Computed values

Zr$_3$InB (Pm-3m) by DFT-HSE06 -> electronic density of states near the Fermi level (within about 0.2 eV) 0.439 states/eV per atom, modulus of rigidity (Hill average) 92.47 GPa, VRH Young's modulus 221.9 GPa, elastic stiffness constant C$_{11}$ 280.6 GPa, elastic stiffness constant C$_{12}$ 44.69 GPa, elastic stiffness constant C$_{44}$ 78.52 GPa